DFT results

| crystal | space group | functional | formation energy per atom [eV atom⁻¹] |
|---|---|---|---|
| rhombohedral BiInO3 | R-3 | r2SCAN meta-GGA | -1.49 |